compound	space group	method	result
cubic strontium zirconate	Pm-3m, #221	PBEsol	volume of the conventional unit cell 70.44 Å³; number of atoms in the cell 5
orthorhombic YZn3Cu2	Cmmm, #65	PBEsol	volume of the conventional unit cell 184.8 Å³; number of formula units Z 2; volume per atom 15.40 Å³